First-principles data

At the HSE06 level, SrY₂S₄ in No. 10 shows a volume of the unit cell (7 atoms) of 189.3 Å³.
According to r²SCAN, Ba₃ZnO₄ in No. 167 has a volume of the unit cell (hexagonal axes, 48 atoms) of 894.4 Å³.
According to r2SCAN+U, BaCu(SeO₃)₂ in No. 14 has a volume of the unit cell of 626.4 Å³ and a number of atoms in the cell of 40.
At the r²SCAN level, pyrochlore Gd₂Sn₂O₇ shows a volume of the unit cell (Z = 8) of 1150 Å³ and a volume per atom of 13.07 Å³.
At the PBE level, Ca3P2O8 in R-3m shows a volume of the unit cell (hexagonal axes, 39 atoms) of 459.0 Å³.
According to r2SCANh, In₄Se₃ in No. 58 has a volume of the unit cell of 802.5 Å³ and a number of formula units Z of 4.
At the r2SCAN+rVV10 level, Ni2Bi in I4/mmm shows a volume of the unit cell (Z = 2) of 90.84 Å³.
At the RPBE level, MgZnO₂ in No. 160 shows a volume of the unit cell (hexagonal axes) of 152.2 Å³ and a number of formula units Z of 3.
According to r2SCAN+rVV10, Na₂NiTeO₆ in No. 148 has a volume of the unit cell (hexagonal axes, 60 atoms) of 690.0 Å³.
At the r2SCAN+SOC level, ordered LaRuSi₀.₇₅Ge₀.₂₅ in No. 107 shows a volume of the unit cell (24 atoms) of 522.5 Å³ and a volume per atom of 21.77 Å³.
According to PET-MAD-S 1.6 (machine-learned potential), CaNi₂P₂ in No. 139 has a volume of the unit cell of 140.7 Å³ and a number of atoms in the cell of 10.
At the r²SCAN level, NiMn₂O₄ in No. 43 shows a volume of the unit cell (Z = 8) of 590.2 Å³ and a volume per atom of 10.54 Å³.
According to r2SCAN+rVV10, C₁₇H₁₁CoN₃O₄ in No. 7 has a volume of the unit cell (Z = 2) of 713.5 Å³ and a volume per atom of 9.910 Å³.
At the HSE06 level, TaPd₂ in No. 71 shows a volume of the unit cell (6 atoms) of 93.09 Å³.
According to r²SCAN, CuFe₃O₆ in No. 148 has a volume of the unit cell (hexagonal axes) of 588.6 Å³, a number of atoms in the cell of 60 and a volume per atom of 9.810 Å³.
At the r²SCAN level, RbCoPaS₃ in No. 63 shows a volume of the unit cell of 585.8 Å³ and a number of atoms in the cell of 24.
At the r²SCAN level, Cd2PCl in R-3m shows a volume of the unit cell (hexagonal axes) of 269.5 Å³ and a number of atoms in the cell of 12.
According to r2SCAN+rVV10, Cs3Sr2CaBr9 in P-3m1 has a volume of the unit cell of 592.4 Å³, a number of formula units Z of 1 and a volume per atom of 39.49 Å³.
According to r²SCAN, eta-carbide-type Mo₃Fe₃N has a volume of the unit cell (Z = 16) of 1388 Å³.
According to PBEsol, Cs2NiF6 in Fm-3m has a volume of the unit cell of 690.2 Å³, a number of formula units Z of 4 and a volume per atom of 19.17 Å³.
According to PBEsol, ordered Mg₀.₂₅Hg₀.₅Zn₀.₂₅Te in No. 25 has a volume of the unit cell (8 atoms) of 260.7 Å³.
At the PBEsol level, Co₃Cu₂AgIn₂ in No. 160 shows a volume of the unit cell (hexagonal axes) of 325.5 Å³ and a number of formula units Z of 3.
At the r²SCAN level, NbPSe in No. 71 shows a volume of the unit cell of 211.1 Å³ and a number of formula units Z of 4.
According to r²SCAN, ScIn₂N₃ in No. 156 has a volume of the unit cell (Z = 13) of 1102 Å³.